Simulation summary

Within r²SCAN, Sr3Cr2O8 (space group R-3m) is found to have a volume of the conventional unit cell (hexagonal axes, 39 atoms) of 539.8 Å³.
CdSnO3 (space group Pca21) was studied in MACE-MPA-0 (machine-learned potential), where its volume of the conventional unit cell equals 257.5 Å³, its number of formula units Z equals 4 and its volume per atom equals 12.87 Å³.